Calculated properties

Sc4AsTeSe3 [P1, no. 1] (ordered P1 structure) was studied in r²SCAN, where its volume per atom equals 23.6 Å³ per atom.

Within PET-OMAD-S (machine-learned potential), BaCaZnTe3 [Cmcm] is found to have a volume per atom of 32.0 Å³ per atom.